First-principles data

formula; symmetry; system; theory; remark; result
LiAgCaCl4; Imma; -; HSE06; -; "computed smallest direct band-gap energy Eg,dir 4.88 eV; computed band-gap energy (incl. SOC) 4.83 eV"
TiCoRuSn; F-43m; -; r²SCAN; -; "reflectivity (450 nm) 57 %; reflectivity (550 nm) 53 %; reflectivity (633 nm) 44 %; reflectivity (650 nm) 43 %"
MgSc2Ta3N6; C2/m; -; r²SCAN; -; "mean Bader basin volume V_Bader of Mg 4.5 Å3; mean Bader basin volume V_Bader of Sc 8.5 Å3; mean Bader basin volume V_Bader of Ta 10.9 Å3; mean Bader basin volume V_Bader of N 12.3 Å3"
Ca5V3O13; P63/m; -; r2SCAN shifted to the HSE06 gap; -; "ordinary refractive index at 589 nm 1.92; RI at 589 nm (along c) 1.90"
B2 strontium monosulfide; -; V_S×, S-rich; r²SCAN; -; formation energy E_f 4.79 eV
BaHgO2; R-3m; -; HSE06; -; "κph(300 K) along a from HSE06 Boltzmann transport calculations 5.68 W/m·K; BTE-calculated LTC along the b axis at room temperature using HSE06 5.68 W/m·K; HSE06 lattice thermal conductivity κ_lat in the c direction at room temperature from the phonon Boltzmann equation 9.89 W/m·K; MFP below which phonons contribute 50% of κ_lat at room temperature (HSE06, BTE) 78.0 nm; mean phonon thermal conductivity κph at room temperature for isotopically pure material (Boltzmann transport, HSE06) 7.12 W/m·K; relative weight of the four-phonon channel in the scattering of phonons that carry heat, from HSE06-based Boltzmann transport at room temperature 11.3 %"
C2/m TaAs2(10-1)/F-43m AlP(110) stack; -; -; r2SCAN+rVV10; this method failed a lab check: work of separation; separation work 0.76 J/m^2
Rh6BSb2; C2/m; -; r²SCAN; -; "Im ε_inter at ħω = 0.5 eV 25; Im ε_inter at ħω = 0.75 eV 33; Im ε_inter at ħω = 1 eV 25; Im ε_inter at ħω = 1.25 eV 35; Im ε_inter at ħω = 1.5 eV 51; Im ε_inter at ħω = 2 eV 37"
PdAgAu; I41/amd; spin-orbit: if heavy; the Boltzmann equation for a metal (r2SCAN, scaled by Ziman's formula, with PBEsol's spin-orbit correction); -; electrical resistivity due to phonon scattering at 77 K in the Ziman approximation, using r2SCAN with any correction for spin-orbit interaction 0.70 μΩ·cm
Ca2In2S5; P-3m1; for T = 600 K; r2SCAN+rVV10; -; "cubic force at classical thermal amplitudes (% of harmonic) 29; four-phonon share of heat-carrying phonon scattering in per cent 20; percentage of lattice thermal conductivity from wave-like tunnelling 6"
AlNO4; P21; -; PBEsol; -; me* 0.56 mₑ
CeCuOSe; P4/nmm; -; r²SCAN; -; "DOS effective mass md* of the conduction band 1.1 mₑ; 300 K effective density of conduction-band states NC 2.8e+19 cm⁻³; energy distance to the next-lowest conduction band with the same spin orientation 0.11 eV; energy distance to the bottom of the conduction band of opposite spin 0.45 eV; hole effective mass mh* 12 mₑ; DOS effective mass m*_DOS (holes) 8.0 mₑ"